Computed values

We ran DFT-r2SCAN on RhPS (Pmn2₁, no. 31) and found that its unit cell volume (6 atoms) is 93.30 Å³.
When Ag₂Zn₃O₄ (P3m1, no. 156) is calculated with DFT-r2SCAN, the unit cell volume (9 atoms) is 118.4 Å³ and the volume per atom is 13.15 Å³.
When LuInO3 (Pnma) is calculated with DFT-HSE06, the unit cell volume is 252.7 Å³ and the number of formula units Z is 4.
We ran DFT-PBEsol on Ag8SiGe3S12 (P1) and found that its unit cell volume is 504.7 Å³, its number of formula units Z is 1 and its volume per atom is 21.03 Å³.
We ran DFT-PBEsol on Rb2SnH6 (Fm-3m) and found that its unit cell volume is 593.4 Å³ and its number of formula units Z is 4.
When Zr₂Mo₃Cr (R3̄m, no. 166) is calculated with MACE-MPA-0 (machine-learned potential), the unit cell volume (hexagonal axes) is 315.3 Å³ and the number of atoms in the cell is 18.
When YSc₃InN₅ (I4mm, no. 107) is calculated with DFT-PBEsol, the unit cell volume is 243.4 Å³, the number of formula units Z is 2 and the volume per atom is 12.17 Å³.
We ran DFT-r2SCAN on Li₂Fe₃Si₃ (P4/nmm, no. 129) and found that its unit cell volume is 220.8 Å³, its number of atoms in the cell is 16 and its volume per atom is 13.80 Å³.
When SrPtGeSi₂ (Fmm2, no. 42) is calculated with DFT-PBEsol, the unit cell volume (Z = 4) is 377.6 Å³ and the volume per atom is 18.88 Å³.
We ran rigid-ion Morse (force field) on Ruddlesden–Popper Sr₃Ti₂O₇ (I4/mmm, no. 139) and found that its unit cell volume is 315.0 Å³ and its number of atoms in the cell is 24.
When TiSi₃C₄ (R3m, no. 160) is calculated with DFT-PBEsol, the unit cell volume (hexagonal axes, Z = 3) is 263.0 Å³ and the volume per atom is 10.96 Å³.
When ScAl₄Bi₄ (P2/m, no. 10) is calculated with r2SCAN+rVV10, the unit cell volume is 1845 Å³ and the number of formula units Z is 8.
We ran GFN1-xTB (tight binding) on Ga4AlP3As2 (R3m) and found that its unit cell volume (hexagonal axes) is 682.1 Å³, its number of formula units Z is 3 and its volume per atom is 22.74 Å³.
When CSiO₄ (I4̄, no. 82) is calculated with DFT-PBE, the unit cell volume (12 atoms) is 130.0 Å³ and the volume per atom is 10.83 Å³.
We ran DFT-HSE06 on CsNaZn2Sb2 (P-3m1) and found that its unit cell volume is 187.2 Å³, its number of formula units Z is 1 and its volume per atom is 31.21 Å³.
When Mg₂Rh (I4/mmm, no. 139) is calculated with DFT-r2SCAN, the unit cell volume (6 atoms) is 100.7 Å³.